Calculated properties

[r2SCAN+D3(BJ)] Zr2PS2 [R-3m, no. 166], C_S, sublattice concentration 1/14: energy of substitution = 3.74 eV
[DFT-PBEsol] CoNiZnO4 [Imma, no. 74], under 10 GPa pressure: maximum first-shell Ni–neighbour separation r_max = 1.987 angstrom, volume change = -4.240 %